First-principles data

- La3RuIn3Ge2 (P-62m): DFT (r2SCAN) V_zz at the Ge nucleus -11.1 ×10²¹ V/m², (V_xx − V_yy)/V_zz at the Ge site 0.00, magnitude of the Ge quadrupole coupling constant 52.8 MHz, highest nuclear quadrupole resonance frequency of germanium 8.80 MHz